Crystal; Space group; Functional; Mean atomic volume [Å3/atom]
Mo-Cu compound MoCu; Pmma; LDA; 13
CsRbMnBr4; P21/m; r²SCAN+U+rVV10; 36